Computed values

When ZrIBr (Pnma) is calculated with r2SCAN+rVV10, the net moment per formula unit is 0.00 μB.
When Hf6Ra2N9 (P-1, #2) is calculated with DFT (r2SCAN), the net moment per formula unit is 0.00 μB.
When Tl6Hg (R-3, #148) is calculated with r2SCAN+rVV10, the net moment per formula unit is 0.00 μB.
We ran DFT (r2SCAN) on AlVB4 (P6/mmm, #191) and found that its net moment per formula unit is 0.00 μB.
We ran rev-vdW-DF2 on PbSrS4 (P4/nbm, #125) and found that its net moment per formula unit is 0.00 μB.
When La7Ca16Sb8AsO48 (P1, #1) is calculated with r2SCANh, the net moment per formula unit is 0.00 μB.
We ran DFT (PBE) on CoCd3Se3S (Amm2, #38) (remark: another spin order may be lower) and found that its net moment per formula unit is 3.00 μB.
When NbTe4 (P4/mcc, #124) is calculated with r2SCAN+rVV10, the net moment per formula unit is 0.00 μB.
We ran hybrid DFT (HSE06) on SrCdO2 (R-3m) and found that its net moment per formula unit is 0.00 μB.
We ran DFT (r2SCAN) on AlBa3As3 (Cmce, #64) and found that its net moment per formula unit is 0.00 μB.
When InRuLa2O6 (Fm-3m, #225) is calculated with DFT-LDA (remark: another spin order may be lower), the net moment per formula unit is 0.61 μB.
We ran DFT (r2SCAN) on Tc2TaHf (Fm-3m, #225) and found that its net moment per formula unit is 0.00 μB.
When RuBr4F6 (P2_1/c, #14) is calculated with r2SCAN+rVV10, the net moment per formula unit is 0.00 μB.
We ran SOGGA11 on Al5AgCo (Cm, #8) and found that its net moment per formula unit is 0.46 μB.
When TiHf2Se6 (Immm, #71) is calculated with DFT (r2SCAN) (remark: another spin order may be lower), the net moment per formula unit is 0.60 μB.
When AgCNi3 (Pm-3m, #221) is calculated with revPBE (remark: another spin order may be lower), the net moment per formula unit is 0.72 μB.